Cu2Sr3O5 (space group #71) was studied in GW (G₀W₀@r2SCAN), where its QP weight at the VBM equals 0.67 and its QP weight at the CBM equals 0.66.
alpha-Sr2CrO4 (space group I4/mmm) was studied in GW (G₀W₀@r2SCAN), where its QP weight at the VBM equals 0.69 and its QP weight at the CBM equals 0.67.